double perovskite barium magnesium tungstate (space group Fm-3m) | r²SCAN+rVV10 | largest acousto-optic figure of merit for longitudinal sound 0.42 10⁻¹⁵ s³/kg | largest Brillouin figure n⁷p²/ρv 27.0 10⁻⁹ m² s/kg | change of the mean refractive index with pressure 2.19 10⁻³ per GPa | largest stress-optic coefficient 1.31 per TPa
Ba3GeO (space group Pnma) | r²SCAN+rVV10 | largest acousto-optic figure of merit for longitudinal sound 292.31 10⁻¹⁵ s³/kg | largest Brillouin figure n⁷p²/ρv 13535 10⁻⁹ m² s/kg | change of the mean refractive index with pressure 46.07 10⁻³ per GPa | largest stress-optic coefficient 92.7 per TPa
Ag2GaInTe4 (space group I-4) | r²SCAN+rVV10 | largest acousto-optic figure of merit for longitudinal sound 95.04 10⁻¹⁵ s³/kg | largest Brillouin figure n⁷p²/ρv 264 10⁻⁹ m² s/kg | change of the mean refractive index with pressure -12.28 10⁻³ per GPa | largest stress-optic coefficient 68.64 per TPa
Ca2La2MgO12Ti3 (space group P1) | r²SCAN+rVV10 | largest acousto-optic figure of merit for longitudinal sound 5.91 10⁻¹⁵ s³/kg | largest Brillouin figure n⁷p²/ρv 416.7 10⁻⁹ m² s/kg | change of the mean refractive index with pressure 2.43 10⁻³ per GPa | largest stress-optic coefficient 7.20 per TPa